With DFT-r2SCAN, we obtain for Mn3Co3Si2 (R3m, no. 160) a magnetic moment of 8.0 μB/formula unit. Calculations on Co4CuIn (F-43m, no. 216) with MS-PBEl (remark: another spin order may be lower) yield a net magnetic moment of 6.59 μB per formula unit. With r²SCAN+rVV10, we obtain for InSb2Se3 (C2/m) a M_tot of 0.00 μB per formula unit. With r²SCAN+U, we obtain for AgMnO3 (Cmmm, no. 65) a magnetic moment of 2.27 μB/formula unit. With mBEEF, we obtain for lead ferrotantalate (P4/mmm, no. 123) (remark: not the ground state; doubtful: the k-mesh, or the interpolation on it, may be too coarse) a net moment of 4.90 μB/formula unit. With DFT-r2SCAN, we obtain for LiPd3In4 (R-3m, no. 166) a net moment per formula unit of 0.00 μB. With DFT-r2SCAN, we obtain for Ni2Pd2Cu (Cmmm) a total magnetic moment of 1.94 μB per formula unit. With revTPSS, we obtain for NiZnAs (F-43m) a total spin moment per formula unit of 0.00 μB. With DFT-r2SCAN, we obtain for CoGa2S4 (I-4) a net moment per formula unit of 0.00 μB. Calculations on Ta3MoS2 (P4mm, no. 99) with r²SCAN+rVV10 yield a net magnetic moment of 0.00 μB/formula unit. Calculations on barium magnesium tantalum oxide (P-3m1, no. 164) with r²SCANh yield a M_tot of 0.00 μB per formula unit. With r²SCAN+rVV10, we obtain for cobalt monoarsenide (P4/nmm, no. 129) a magnetic moment per formula unit of 0.00 μB.